Computed values

compound & symmetry & system & theory & result \\
\hline
monoclinic B$_4$TaV$_3$ & Cm & Cm order & PBEsol+DMFT & Sommerfeld coefficient γ 7.472 mJ/(mol K²) \\
tetragonal Ge$_2$PdSiSr & I4mm & - & r2SCAN & E above hull 13 meV atom⁻¹; cohesive energy 4.21 eV atom⁻¹; D(E$_F$) 0.34 per eV per atom; bare electronic specific heat coefficient γ 4.05 mJ/(mol K²); theoretical density 6.13 g/cm3 \\